## Mg2ZnO3 (space group P2_1/m)
rev-vdW-DF2 results
remark: doubtful: it relaxed to a cell whose proportions differ from the given one's by over 8%
calculated E_g^dir: 2.758 eV

## NbWB4 (space group R3m), 1 + 1 superlattice
LDA results
calculated bandgap: 0.00 eV

## LiCaAs (space group P4/nmm)
PET-MAD-S 1.6 (machine-learned potential) results
lowest optical phonon frequency at Γ (imaginary shown as negative): -156.0 cm⁻¹

## InAl5 (space group C2/m)
r²SCAN results
unscreened free-carrier plasma energy ħω_p: 10.61 eV
lowest unscreened intraband plasma energy over electric-field directions: 10.41 eV
position of the lowest plasmon resonance: 14.34 eV
−Re(ε)/Im(ε) at a wavelength of 633 nm: 2.5
solar absorptance at zero transmittance: 8 %
fraction of daylight transmitted by a 10-nm-thick film: 8 %

## Nb2Co2AlBi (space group I-42d), at 600 K
r²SCAN results
phonon thermal conductivity: 5.7 W/(m K)
isotope-pure lattice thermal conductivity (LTC): 5.7 W/(m K)
lattice thermal conductivity including grain-boundary scattering (100 nm grains): 3.9 W/(m K)
lattice thermal diffusivity: 2.4 mm²/s
volumetric heat capacity at constant volume: 2.37 MJ/(m³ K)
heat-capacity-weighted relative anharmonic linewidth (% of phonon frequency): 1.3

## Ti3AlC2 MAX phase, dilute Cu dopant
r²SCAN results
remark: it replaces Al
solution energy referenced to the solute chemical potential at saturation: 0.97 eV
volume change ΔV: -0.9 Å³ per solute atom

## SnSi4Ge2C (space group Pm), +2% biaxial strain in the (001) plane
r²SCAN results
density of states N(E) averaged over approximately E_F ± 0.2 eV: 0.099 states/eV per atom
energy difference ΔE with respect to the unstrained lattice: 9.282 meV/atom
⟨σ_∥⟩ (tension positive): 3.686 GPa

## Cs2CaF4 (space group I4/mmm)
r²SCAN results
atomic volume: 21.4 Å³/atom

## K0.5Ag0.5Ta0.25Nb0.75O3/K0.5Ag0.5TaO3 heterojunction, (001) orientation, at the in-plane lattice constant of KTaO3
a dielectric-dependent hybrid + spin-orbit coupling results
valence band step from K0.5Ag0.5TaO3 to K0.5Ag0.5Ta0.25Nb0.75O3: 0.143 eV
calculated band gap of K0.5Ag0.5Ta0.25Nb0.75O3: 2.794 eV
calculated band gap of K0.5Ag0.5TaO3: 3.576 eV

## NbCoB3 (space group Cmcm)
r²SCAN results
elastic modulus c11: 521 GPa
elastic modulus c12: 166 GPa
elastic modulus c13: 167 GPa
elastic modulus c22: 650 GPa
elastic modulus c23: 137 GPa
elastic modulus c33: 609 GPa

## HfPoSe4 (space group P2/m)
LDA results
calculated E_g^dir: 1.062 eV

## CoTi6N3 (space group P2_1/m)
r²SCAN results
Bader volume averaged over Co sites: 20.3 Å^3
Bader volume averaged over Ti sites: 10.9 Å^3
Bader volume averaged over N sites: 11.4 Å^3